DFT results

We ran r²SCAN+rVV10 on K3SbS3 [P213, cubic] and found that its rms atomic displacement of potassium per Cartesian direction at 0 K is 0.066 Å, its rms atomic displacement of antimony per Cartesian direction at 0 K is 0.045 Å and its rms atomic displacement of sulfur per Cartesian direction at 0 K is 0.062 Å. When LaBi2F11 [Ibam] is calculated with DFT-r2SCAN, the CIE L* is 23, the CIELAB red-green coordinate a* is -4, the CIE b* is -10 and the metric chroma C*ab is 10. We ran DFT-r2SCAN on Mg14ZrBi [Amm2, orthorhombic] and found that its absolute value of the spin moment μS at the Zr site (SOC included) is 0.51 Bohr magnetons. When RaCo2F6 [P-31m, trigonal] is calculated with DFT-HSE06, the maximum absolute local magnetic moment on Co (atomic-sphere integration) is 2.66 Bohr magnetons.